Compound	Symmetry	Functional	Result
Cs-Pb-Sn compound CsPbSn4	P6/mmm, No. 191	r2SCAN+rVV10	cell volume (Z = 1) 203.0 Å³; volume per atom 33.84 Å³
BaGeP2S8	C2/m, No. 12	HISS+SOC	cell volume 557.7 Å³; number of formula units Z 2; volume per atom 23.24 Å³
B6NP5	Pmm2	PET-OMat-S (machine-learned potential)	cell volume 128.8 Å³; number of atoms in the cell 12; volume per atom 10.73 Å³
C6H8As2O4	P2_1/c, No. 14	vdW-DF3-opt2	cell volume 432.1 Å³; number of atoms in the cell 40; volume per atom 10.80 Å³
WSi3O8	Immm, No. 71	PET-OMAD-S (machine-learned potential)	cell volume 210.7 Å³; number of formula units Z 2; volume per atom 8.781 Å³
titanium carbide Ti3C2	P-3m1, No. 164	LDA	cell volume 57.32 Å³; number of formula units Z 1; volume per atom 11.46 Å³
potassium cobalt copper phosphide K8CoCuP4	P2/m, No. 10	MACE-MPA-0 (machine-learned potential)	cell volume 473.5 Å³; number of atoms in the cell 14
Co-Pt-Ni-Al compound CoPtNi3Al5	I4mm, No. 107	CHGNet 0.3.0 (machine-learned potential)	cell volume (Z = 4) 499.1 Å³
perovskite YRuO3	-	r²SCAN	cell volume 228.6 Å³; number of atoms in the cell 20
WMo2Al	Ama2	MACE-MPA-0 (machine-learned potential)	cell volume 245.8 Å³; number of atoms in the cell 16
lanthanum lutetium aluminum oxide La2LuAlO6	P4/mmm, No. 123	MACE-MPA-0 (machine-learned potential)	cell volume 130.5 Å³; number of atoms in the cell 10
Hf-Nb compound HfNb9	P4/mmm, No. 123	r²SCAN	cell volume (Z = 1) 183.9 Å³; volume per atom 18.39 Å³